- trigonal MnTi₂Te₆ (manganese titanium telluride) in No. 164: r2SCAN+rVV10 shear elastic modulus 16.0 GPa, E 40.8 GPa, ν 0.27, density 6.21 g/cm³, hydrostatic bulk modulus 26.5 GPa, universal anisotropy factor A_U 2.4
- Tb2Os2Al in Immm: r2SCAN, from the optical spectrum plasma frequency of the conduction electrons 3.91 eV
- monoclinic LiCu₃Ti₂O₆ (lithium copper titanium oxide) in No. 12: r2SCAN+U, of the electrons alone, at long wavelengths birefringence Δn 0.100, refractive index n 2.503
- I4/m Hf5Te4(110) on P63/mmc LiNbO2(0001): r2SCAN+rVV10 with HSE06 band edges (remark: this method failed a lab check: a barrier's change between two metals on one substrate) barrier height Φ_Bn 2.17 eV, barrier height Φ_Bp 0.19 eV
- forsterite (Mg2SiO4) in Pnma, Tl on Mg's site: r2SCAN, against HSE06's band edges donor level below the CBM 2.74 eV, acceptor transition level relative to the valence band maximum 4.36 eV, min(E_T − E_V, E_C − E_T) for the deepest defect level 2.74 eV, defect emission peak energy 2.67 eV, classical energy barrier to non-radiative capture at the defect 1.38 eV
- Cs2TlBaBr6 in P21/c: r2SCAN+rVV10 electric field gradient V_zz at Ba 2.37 ×10²¹ V/m², asymmetry parameter of the electric field gradient at Ba 0.78, Ba quadrupolar coupling magnitude 13.5 MHz, position of the highest-frequency peak in the barium NQR spectrum 7.42 MHz
- orthorhombic MgZnSe₂ (magnesium zinc selenide) in No. 26, Li_Zn, Δμ at the growth limit of lowest defect ΔH_f: r2SCAN+rVV10 with HSE06 band edges (remark: further charges may be stable) ΔE_f(q = +1) with the Fermi energy at the VBM 1.48 eV, ΔE_f(q = 0) with the Fermi energy at the VBM 1.00 eV, ΔE_f(q = -1) with the Fermi energy at the VBM 1.57 eV
- Ni2Co3Pd in P-6m2, -1.5% biaxial strain in the (11-20) plane: PBEsol+DMFT largest screened d-shell local moment in the paramagnetic phase 1.272 Bohr magnetons, highest instantaneous on-site magnetic moment of the d electrons 1.766 Bohr magnetons, quasiparticle mass enhancement 2.907
- RbHg2MnCl8 in P-1: r2SCAN+U+rVV10 size of the spin moment per manganese atom with spin-orbit interaction included 3.74 Bohr magnetons
- Mg2Hf2Zr in I4/mmm: r2SCAN interband contribution to ε_2 at 0.5 eV 59, interband contribution to ε_2 at 0.75 eV 50, interband contribution to ε_2 at 1 eV 46, interband contribution to ε_2 at 1.25 eV 39, interband contribution to ε_2 at 1.5 eV 37, interband contribution to ε_2 at 2 eV 22
- amorphous 55SnO₂·45ZnO: r2SCAN with HSE06's shift (remark: a learned potential made the glass) refractive index at a wavelength of 633 nm 2.088
- K2CoPt2O6 in C2/m: r2SCAN+U valence-band effective DOS at 300 K 5.7e+20 cm^-3, separation of the two highest valence bands in the VBM spin channel 0.00 eV, absolute energy difference between the majority- and minority-spin VBMs 0.08 eV